Task: estimate the PET-OMAD-S (machine-learned potential) result for L12 PtCu3.
Answer: conventional cell volume (4 atoms) 49.28 Å³ and volume per atom 12.32 Å³

Task: estimate the PET-OMAD-S (machine-learned potential) result for 2H delafossite CuAlO2.
Answer: conventional cell volume (8 atoms) 79.37 Å³ and volume per atom 9.921 Å³

Q: What does r2SCAN give for TiPd2Sn (I4/mmm, #139)?
A: The conventional cell volume (8 atoms) is 131.9 Å³.

Q: What does PBE0 give for thenardite (Na2SO4) (Fddd, #70)?
A: The conventional cell volume is 714.6 Å³ and the number of atoms in the cell is 56.

Q: What does PBEsol give for Ti4InSnC2 (P-6m2, #187)?
A: The conventional cell volume is 116.8 Å³ and the number of atoms in the cell is 8.

Task: estimate the PET-OMat-S+D3(BJ) (machine-learned potential) result for Rb6TeSe5 (P31m, #157).
Answer: conventional cell volume (12 atoms) 475.9 Å³

Task: estimate the r2SCAN result for K2NiF4-type Ba2RuO4.
Answer: conventional cell volume (14 atoms) 211.7 Å³

Q: What does r2SCAN give for Ta5SnB2 (I4/mcm, #140)?
A: The conventional cell volume is 483.8 Å³ and the number of atoms in the cell is 32.

Task: estimate the r2SCAN-L result for Tl3TaS4 (I-43m, #217).
Answer: conventional cell volume (Z = 2) 469.3 Å³

Q: What does PBEsol give for TiTaIrCo5 (Pmm2, #25)?
A: The conventional cell volume (8 atoms) is 94.69 Å³.

Q: What does rev-vdW-DF2 give for SrZnOSe (P6_3mc, #186)?
A: The conventional cell volume is 165.7 Å³, the number of formula units Z is 2 and the volume per atom is 20.71 Å³.

Q: What does r2SCAN give for Co16Si15As (R3, #146)?
A: The conventional cell volume (hexagonal axes) is 1020 Å³ and the number of formula units Z is 3.